When Ag on the In site in thortveitite-type In₂Si₂O₇ (1 of 6 replaced) is calculated with PBEsol, the substitution energy is 5.5 eV.